crystal, space group, method, formation energy from the elements [eV per atom]
Ba3RuP3, P-1, r²SCAN, -1.1